DFT results

Compound & Space group & Functional & Result \\
\hline
Mg1 O5 Se2 & Pbcn & r2SCAN & unit-cell volume (Z = 4) 428.5 Å³ \\
WNbCSi & Pmm2 & PET-OMat-S (machine-learned potential) & volume of the unit cell 55.20 Å³; number of atoms in the cell 4 \\
tetragonal PbTiO$_3$ & P4mm & MACE-MPA-0+D3(BJ) (machine-learned potential) & volume of the unit cell (Z = 1) 67.35 Å³ \\
Y2ZrO5 & I-4m2 & r2SCAN & unit-cell volume (Z = 2) 219.7 Å³; volume per atom 13.73 Å³ \\
Zn3CdTe2Se2 & Cmm2 & r2SCAN & unit cell volume 433.5 Å³; number of atoms in the cell 16; volume per atom 27.10 Å³ \\
sudburyite (PdSb) & P6$_3$/mmc & PBEsol & cell volume V (4 atoms) 80.63 Å³ \\
Hf4 S2 Se10 Ti1 Zr1 & P1 & r2SCAN+D3(BJ) & unit cell volume 435.4 Å³; number of atoms in the cell 18 \\
Pd9HfPb2 & P-3m1 & PBEsol & unit cell volume (12 atoms) 193.3 Å³ \\